| Compound | Theory | Remark | Result |
|---|---|---|---|
| largely disordered HfNi on amorphous ZrO2 with 4.5 O/nm² between them | r2SCAN | a learned potential made the glass | work function of the separated electrode 4.055 eV |
| crystalline W3Au on an a-ZrO2 substrate, with 4.5 interfacial O atoms per nm² | r2SCAN | a learned potential made the glass | work function of the separated electrode 5.368 eV; unrelaxed W_sep 2.483 J/m² |
| largely disordered WY on amorphous HfO2 with 2 O/nm² between them | r2SCAN | a learned potential made the glass | work function of the separated electrode 3.095 eV; unrelaxed W_sep 4.178 J/m² |
| Ir3Al on an a-HfO2 substrate | r2SCAN | a learned potential made the glass | work function of the separated electrode 4.57 eV; unrelaxed W_sep 2.61 J/m² |
| largely disordered Ba3Ta on an a-HfO2 substrate | r2SCAN | a learned potential made the glass | work function of the separated electrode 2.484 eV; unrelaxed W_sep 2.989 J/m² |
| Sb3Zr on amorphous HfO2 | r2SCAN | a learned potential made the glass | work function of the separated electrode 4.16 eV; unrelaxed W_sep 0.876 J/m² |
| largely disordered MgNi on an a-ZrO2 substrate, with 2 interfacial O atoms per nm² | r2SCAN | a learned potential made the glass | work function of the separated electrode 3.892 eV; unrelaxed W_sep 4.267 J/m² |
| Tc3Pt on amorphous ZrO2 | r2SCAN | a learned potential made the glass | work function of the separated electrode 4.451 eV; unrelaxed W_sep 2.481 J/m² |